DFT results

Calculations on TlICl₄ (I4/mcm, #140) with r2SCAN yield a cell volume of 794.9 Å³, a number of atoms in the cell of 24 and a volume per atom of 33.12 Å³. Calculations on MoS₂ (molybdenum disulfide) (P6₃/mmc, #194) with HSE06+D3 yield a volume of the conventional unit cell of 99.78 Å³ and a number of formula units Z of 2. Calculations on NaCoN (P4/nmm, #129) with r2SCAN yield a unit-cell volume of 90.78 Å³ and a number of atoms in the cell of 6. Calculations on Ca₂LiGa₃Al₄ (P4̄m2, #115) with mBEEF yield a unit cell volume of 199.3 Å³ and a number of formula units Z of 1. Calculations on K2LiLaCl6 (Fm-3m) with PET-OMat-S (machine-learned potential) yield a volume of the conventional unit cell of 1206 Å³ and a number of formula units Z of 4. With r²SCAN+rVV10, we obtain for PdAuO₂ (P2/m, #10) a cell volume V (Z = 2) of 105.8 Å³. Calculations on cubic zinc selenide with MS2 yield a conventional cell volume (8 atoms) of 180.7 Å³. With PBEsol, we obtain for ZrTa (P4/nmm, #129) a unit-cell volume of 79.48 Å³ and a number of formula units Z of 2. With r²SCAN+rVV10, we obtain for La₅GaSe₄ (I4/m, #87) a unit cell volume of 577.2 Å³ and a number of formula units Z of 2. With PBEsol, we obtain for Ag₄Cu₃Al (I4/mmm, #139) a unit cell volume of 231.0 Å³ and a number of atoms in the cell of 16. With r2SCAN, we obtain for KNa2PO4 (Pmn21) a unit cell volume (Z = 2) of 228.6 Å³. Calculations on B₂AsN (R3m, #160) with LDA yield a volume of the conventional unit cell (hexagonal axes) of 225.3 Å³, a number of atoms in the cell of 24 and a volume per atom of 9.386 Å³. With HSE06, we obtain for Sc₂CuIn₃ (P3m1, #156) a volume of the conventional unit cell (6 atoms) of 128.8 Å³. Calculations on La₈CoNiIr₂ (Cmmm, #65) with r2SCAN yield a volume of the conventional unit cell of 786.0 Å³ and a number of formula units Z of 2. With PET-MAD-S 1.6 (machine-learned potential), we obtain for Ca2AuN (R-3m) a unit cell volume (hexagonal axes) of 240.7 Å³ and a number of atoms in the cell of 12. With PBEsol, we obtain for Ru2In3Pb (Fmmm) a unit cell volume of 510.7 Å³, a number of formula units Z of 4 and a volume per atom of 21.28 Å³. With r2SCAN, we obtain for Sr₃NiRhO₆ (R3̄c, #167) a unit-cell volume (hexagonal axes, Z = 6) of 875.2 Å³. Calculations on KHf₃Te₆ (C2/m, #12) with r2SCAN yield a unit cell volume of 739.4 Å³ and a number of formula units Z of 2. With r2SCAN, we obtain for LiAmTiO4 (P4/nmm) a unit cell volume (Z = 2) of 166.3 Å³. With BEEF-vdW, we obtain for ZnIn₃PTeSe₃ (P1, #1) a volume of the conventional unit cell (Z = 1) of 269.1 Å³. With r2SCAN, we obtain for Ag₂TaNbO₆ (P4/mmm, #123) a cell volume V (10 atoms) of 124.2 Å³ and a volume per atom of 12.42 Å³. Calculations on Ba₂Ag₂S₂Se (C2/m, #12) with LDA yield a cell volume of 373.6 Å³, a number of atoms in the cell of 14 and a volume per atom of 26.68 Å³. Calculations on KLiPaS₃ (Cmcm, #63) with r2SCAN yield a cell volume V of 603.6 Å³, a number of atoms in the cell of 24 and a volume per atom of 25.15 Å³. With HSE06, we obtain for Pd8CuAu (Cmmm) a unit cell volume (Z = 2) of 299.0 Å³. Calculations on 3C-silicon carbide (F4̄3m, #216) with LDA yield a unit cell volume (8 atoms) of 81.49 Å³. Calculations on EuRu₂Si₂ (I4/mmm, #139) with PBE yield a cell volume V of 175.2 Å³, a number of atoms in the cell of 10 and a volume per atom of 17.52 Å³. With rigid-ion Morse (force field), we obtain for MgZn₃O₄ (P3m1, #156) a cell volume (8 atoms) of 93.88 Å³. Calculations on NiFeCrO₄ (Imma, #74) with PBE yield a volume of the conventional unit cell of 287.6 Å³, a number of atoms in the cell of 28 and a volume per atom of 10.27 Å³. With r2SCAN, we obtain for MnCo₄Ni₂ (Cm, #8) (remark: doubtful) a volume of the conventional unit cell of 156.1 Å³ and a number of atoms in the cell of 14. Calculations on GaAl3O6 (R3) with LDA yield a cell volume V (hexagonal axes) of 257.6 Å³ and a number of formula units Z of 3. With r2SCAN, we obtain for BaLaCo₄P₄ (P4/mmm, #123) a volume of the unit cell (Z = 1) of 169.4 Å³. With r2SCAN, we obtain for PdHgF₆ (R3̄, #148) a volume of the conventional unit cell (hexagonal axes) of 332.7 Å³ and a number of atoms in the cell of 24.